First-principles data

Cr1 Nb1 O6 Pt1 in #149; r²SCAN; incompressibility 253 GPa
BaAg2Au9 in R-3m; r²SCAN; free-carrier plasma energy without interband screening 4.96 eV; minimum unscreened plasma energy over polarizations 4.58 eV; plasmonic figure of merit −ε′/ε″ at 633 nm 0.58; solar absorptance of an opaque sample 37 %; visible transmittance T_vis at a film thickness of 10 nm 35 %; width of the photon-energy range with hyperbolic dispersion 0.00 eV
Tl4AgPu3S8 in R-3m; r2SCAN+rVV10; local magnetic moment on Ag -0.06 μ_B; local magnetic moment on Pu 4.32 μ_B
F6 Pd1 Sn1 in #148, at a temperature of 300 K; r²SCAN; lattice thermal conductivity along the a axis 4.7 W/m-K; lattice thermal conductivity along the b axis 4.7 W/m-K; κ_lat (c axis) 6.6 W/m-K
Ba3 O9 Sn2 Ti1 in #164; r²SCAN; static ε_r 29.0
TiPt8/ZnO (000-1) metal-semiconductor junction; r²SCAN; interface energy 0.79 J m-2
Sb2TeSe2 (0001) covered by Sc3InN (111); r2SCAN+rVV10 (remark: this method failed a lab check: work of separation); work of separation W_sep 1.62 J m-2
YOF (0001) covered by Pb (111); r2SCAN+rVV10 (remark: this method failed a lab check: work of separation); work of separation W_sep 0.32 J m-2
In4 S3 in #58; r2SCAN+rVV10; nearest-neighbour bond length d(In–S) 2.52 angstrom
F6 Mn1 V1 in #2; r2SCAN+U (remark: without LO-TO splitting); top zone-centre optical mode 584 cm⁻¹
Pb3Sn2SeTe4 in I4mm; r²SCAN; electron effective mass 0.49 m0
chalcopyrite-type ZnGeP2, thallium substitutional on zinc (Tl_Zn); r2SCAN, against HSE06's band edges; acceptor level position above E_v 1.86 eV
LaC2/H-terminated diamond (110) metal-semiconductor junction; r2SCAN with HSE06 band edges (remark: this method failed its lab check); electron Schottky barrier 3.53 eV; hole Schottky barrier 1.77 eV
Si1 Zr2 in #140; r²SCAN; incompressibility 132 GPa
Y2NiIr in P21/m; r²SCAN; elastic constant C11 142 GPa; elastic constant C12 87.1 GPa; elastic constant C13 65.9 GPa; elastic constant C22 131 GPa; elastic constant C23 77.9 GPa; elastic constant C33 126 GPa
Fe2(C2H10N2)(SO4)2F2·2H2O in #2; r2SCAN+rVV10; largest atomic magnetic moment 3.38 μ_B; magnetization 0.00 T; energetic preference for ferromagnetism over the lowest-lying alternative ordering -32 meV per magnetic atom
Nd2 Te3 in #62; PBE+D3 (remark: 4f levels left out); theoretical bandgap energy 0.00 eV [measured: Nd2 Te3 (Th3P4 type, I-43d): band gap 0.6 eV]
MgAl2GeO6 in P-3m1, -2.4% biaxial strain in the (0001) plane; rev-vdW-DF2; strain energy per atom 15.69 meV atom⁻¹; average in-plane stress (tensile positive) -10.09 GPa
Ag2 As1 Ba1 Te4 in #23; r2SCAN+rVV10; electric field gradient V_zz at As -2.14 ×10²¹ V/m²; asymmetry parameter of the electric field gradient at As 0.49; magnitude of the As quadrupole coupling constant 16.1 MHz; highest NQR transition frequency for As 8.34 MHz; electric field gradient V_zz at Te 49.6 ×10²¹ V/m²; asymmetry parameter of the electric field gradient at Te 0.77
C10H18N4O4S3 in #2; r2SCAN+rVV10; E_above_hull 290 meV atom⁻¹; atomization energy per atom 4.27 eV per atom; mass per unit volume 1.53 g/cc
Al1 Ga5 Zn4 in #2; r²SCAN; atomic volume 17.2 Å³ per atom
AgCu3S2 in Ibam; r²SCAN; ΔE_f -0.13 eV per atom
Al1 Fe1 in #123; r²SCAN; modulus of rigidity 58 GPa; Young's modulus (Y) 148 GPa [measured: Al1 Fe1 (B2, Pm-3m): Young's modulus 250 GPa (polycrystal, typical for 40-49 at.% Al)]
Mo1 Np1 O6 Sc1 in #102; r²SCAN; electron effective mass 3.90 m0